r²SCAN run on monoclinic Y2CoGa (P2_1/m, no. 11) finished: volume of the unit cell = 178.2 Å³, number of atoms in the cell = 8
r²SCAN run on cubic KZnSb (F-43m, no. 216) finished: unit cell volume = 334.3 Å³, number of atoms in the cell = 12, volume per atom = 27.86 Å³
r²SCAN run on La2ZnBi4 (P-4m2) finished: unit cell volume (7 atoms) = 216.9 Å³
MACE-MPA-0 (machine-learned potential) run on tetragonal TiIn (P4/mmm, no. 123) finished: unit-cell volume (2 atoms) = 38.14 Å³
r²SCAN+rVV10 run on triclinic Au2WSiTe5 (P1, no. 1) finished: volume of the conventional unit cell = 963.0 Å³, number of atoms in the cell = 36
r²SCAN run on tetragonal DyFe2Ge2 (I4/mmm, no. 139) finished: unit cell volume (Z = 2) = 166.1 Å³
rev-vdW-DF2 run on trigonal MgAt2 (P-3m1, no. 164) finished: unit cell volume (3 atoms) = 112.3 Å³
AM05 run on tetragonal CdBiO2I (I4mm, no. 107) finished: conventional cell volume = 205.9 Å³, number of formula units Z = 2, volume per atom = 20.59 Å³
DFT-LDA run on Mg5Ni3Si4 (Pm) finished: unit cell volume (Z = 1) = 176.4 Å³
vdW-DF2 run on Fe7Co (P4/mmm) finished: volume of the unit cell = 97.50 Å³, number of atoms in the cell = 8
MS0 run on cubic MoCo2 (Fd-3m, no. 227) finished: conventional cell volume (Z = 8) = 293.2 Å³
r²SCAN+rVV10 run on beta-SnSe finished: unit-cell volume (8 atoms) = 212.6 Å³
r²SCAN run on MgLa2Ir3Ga4 (P-4m2) finished: unit cell volume (10 atoms) = 195.6 Å³, volume per atom = 19.56 Å³
PET-OMat-S (machine-learned potential) run on orthorhombic PtCo2Si6 (Immm, no. 71) finished: cell volume V (Z = 2) = 249.9 Å³
r²SCAN run on cubic SiTe2 (Pa-3, no. 205) finished: unit cell volume (12 atoms) = 314.4 Å³
r²SCAN run on Na2Y(CO3)F3 (Pbca) finished: cell volume = 960.0 Å³, number of atoms in the cell = 80
PW91 run on paraelectric LiNbO3 finished: unit cell volume (hexagonal axes, Z = 6) = 328.3 Å³
DFT-LDA run on ThCr2Si2C (P4/mmm) finished: volume of the unit cell (Z = 1) = 81.54 Å³
HSE run on TaSn2 (P6222) finished: conventional cell volume (Z = 3) = 183.5 Å³
GGA-PBEsol run on monoclinic Cd2STe (Cm, no. 8) finished: cell volume = 933.7 Å³, number of formula units Z = 8
MACE-MPA-0 (machine-learned potential) run on CoPd (R-3m) finished: unit cell volume (hexagonal axes) = 80.74 Å³, number of atoms in the cell = 6
BEEF-vdW run on BaRu2Ge2 (Fddd) finished: volume of the conventional unit cell (Z = 8) = 888.1 Å³
r²SCAN run on tetragonal AgLiIn2Se4 (I-4, no. 82) finished: conventional cell volume = 435.3 Å³, number of formula units Z = 2, volume per atom = 27.21 Å³
DFT-LDA run on trigonal Hg2Zn2S3Se (P3m1, no. 156) finished: unit cell volume (8 atoms) = 178.8 Å³